## FeAl3O6 in R-3c
r2SCAN+U results
total magnetic moment: 0.00 μB per formula unit

## RuPdCu in R-3m
r²SCAN results
net moment: 0.00 μB per formula unit

## B20-type MnGe
LDA results
remark: other calculations of this phase find no net moment
net moment: 1.06 μB/formula unit

## Cs2ScTaTe6 in Fm-3m
r²SCAN results
net magnetic moment: 0.00 μB/formula unit